DFT results

Q: What does r2SCAN+rVV10 give for USr₂Tl₃Se₆ [C2/m]?
A: The electric field gradient Vzz at Sr is 2.17 ×10²¹ V/m², the EFG asymmetry (Sr) is 0.44, the modulus of the strontium nuclear quadrupole coupling e²Qq/h is 16.0 MHz and the highest Sr NQR frequency is 2.62 MHz.